{"formula": "RbAg3Al2", "sg": "Cmcm", "xc": "BEEF-vdW", "total magnetic moment [μB per formula unit]": 0.00}
{"formula": "CdGdPtGe2", "sg": "F222", "xc": "PBEsol+U", "remark": "another spin order may be lower", "net magnetic moment [μB/formula unit]": 7.10}
{"formula": "Be2Ti2O5", "sg": "C2/m", "xc": "DFT-PBE", "magnetic moment [μB per formula unit]": 0.00}
{"formula": "Ag2FeSi2O6", "sg": "Fdd2", "xc": "DFT-r2SCAN", "remark": "another spin order may be lower", "total spin moment per formula unit [μB]": 4.01}
{"formula": "mitrofanovite Pt3Te4", "xc": "r²SCAN+D4", "net magnetic moment per f.u. [μB]": 0.00}
{"formula": "Mn5Al8", "sg": "C2/m", "xc": "DFT-r2SCAN", "magnetic moment per formula unit [μB]": 0.00}
{"formula": "Hg2ZnF6", "sg": "R-3", "xc": "DFT-HSE06", "total magnetic moment per formula unit [μB]": 0.00}
{"formula": "SrYSi2", "sg": "Amm2", "xc": "DFT-r2SCAN", "total magnetic moment [μB/formula unit]": 0.30}
{"formula": "AuSiNS", "sg": "P2_1", "xc": "r²SCAN+rVV10", "magnetic moment [μB/formula unit]": 0.00}
{"formula": "Mg5Rh8As3", "sg": "Pm-3m", "xc": "DFT-r2SCAN", "net magnetic moment per f.u. [μB]": 0.00}
{"formula": "Na3Zn2PtO6", "sg": "C2/m", "xc": "DFT-r2SCAN", "net magnetic moment per f.u. [μB]": 1.00}
{"formula": "cubic Na3SbSe4", "sg": "I-43m", "xc": "r²SCAN+rVV10", "magnetic moment [μB/formula unit]": 0.00}